[r2SCAN + spin-orbit coupling] zinc-blende AlAs in F-43m, holes: S at carrier concentration 1e+18 cm⁻³ and T = 300 K = 499 uV/K, S at carrier concentration 1e+19 cm⁻³ and T = 300 K = 305 uV/K, S at carrier concentration 1e+20 cm⁻³ and T = 300 K = 140 uV/K, S at carrier concentration 1e+21 cm⁻³ and T = 300 K = 52 uV/K
[r2SCAN+rVV10] C16H13Cl5CoN4 in P-1: 3d orbital population per Co atom (occupied states) = 7.3, cobalt 3d band centre (filled states only, valence band top at zero) = -2.10 eV, 2p orbital population per C atom (occupied states) = 2.5, carbon 2p band centre (filled states only, valence band top at zero) = -6.30 eV, 2p orbital population per N atom (occupied states) = 3.1, nitrogen 2p band centre (filled states only, valence band top at zero) = -6.74 eV